DFT (r2SCAN) run on PtIr16Hf15La8 in P-4m2, no. 115 finished: magnetic moment per formula unit = 0.00 μB
DFT (r2SCAN) run on Bi4Y2Nd4Sr2O6Te in I4mm, no. 107 (remark: 4f moments left out) finished: total spin moment = 0.00 μB/formula unit
DFT-PBEsol run on Mn2LiNaCl6 in R3, no. 146 (remark: another spin order may be lower) finished: net magnetic moment per formula unit = 10.0 μB
DFT (r2SCAN) run on ReLi2O3 in C2/c, no. 15 finished: magnetic moment per formula unit = 0.00 μB
DFT (r2SCAN) run on PtLaP in P6_3/mmc, no. 194 finished: total spin moment per formula unit = 0.00 μB
r²SCAN+rVV10 run on AlZnSbS in R3m, no. 160 finished: total spin moment per formula unit = 0.00 μB
DFT-PBEsol run on Mo3O7 in I-4m2, no. 119 finished: magnetic moment = 0.00 μB/formula unit
r²SCAN+rVV10 run on In2AsP in P-4m2 finished: magnetic moment = 0.00 μB per formula unit
r²SCAN+rVV10 run on Na2CsAs in Pmmn, no. 59 finished: total magnetic moment = 0.00 μB per formula unit
hybrid DFT (HSE06) run on LaAs2 (lanthanum diarsenide) in P2_1/c, no. 14 finished: total magnetic moment = 0.00 μB/formula unit
DFT (r2SCAN) run on Na3Cr3NbS8 in R-3m finished: net magnetic moment = 8.00 μB/formula unit
hybrid DFT (HSE06) run on CrLaS3 in Pnma, no. 62 (remark: other calculations of this phase find no net moment) finished: magnetic moment = 3.0 μB per formula unit
DFT (r2SCAN) run on YLaF6 in P-6, no. 174 finished: net magnetic moment per formula unit = 0.00 μB
hybrid DFT (HSE06) run on NaLiMgSiTe4 in P21/c finished: net magnetic moment = 0.00 μB per formula unit
r²SCAN+U run on CsV2O5 in Pna21 (remark: the magnetic order is undecided) finished: magnetic moment per formula unit = 1.00 μB
r²SCAN+U run on Co2GaF7 in P21212 finished: magnetic moment = 0.00 μB per formula unit
optB88-vdW run on Ni7Ge in Fm-3m, no. 225 finished: magnetic moment per formula unit = 2.43 μB
PBE+U run on Na4BiVO6 in C2/c finished: total spin moment per formula unit = 0.00 μB
PBEsol+SOC run on ZnFe2Si in P4/mmm, no. 123 (remark: another spin order may be lower) finished: magnetic moment = 1.35 μB/formula unit
r²SCAN+U run on CrAuF3 in Cm, no. 8 finished: total spin moment = 0.00 μB/formula unit
SOGGA run on NiPdPt4 in Cmmm, no. 65 (remark: another spin order may be lower) finished: magnetic moment per formula unit = 1.33 μB
AM05+SOC run on NaCl-type neodymium monoselenide (remark: other calculations of this phase find no net moment) finished: magnetic moment = 3.70 μB/formula unit
DFT (r2SCAN) run on AgKO in Cmcm, no. 63 finished: net magnetic moment = 0.00 μB per formula unit
DFT (r2SCAN) run on NiCe4Sb4 in P6_3/mmc, no. 194 (remark: the magnetic order is undecided) finished: magnetic moment = 0.00 μB/formula unit